formula, theory, cell volume V [Å³], number of formula units Z, volume per atom [Å³]
brookite TiO₂, rigid-ion Morse (force field), 259.5, 8, 10.81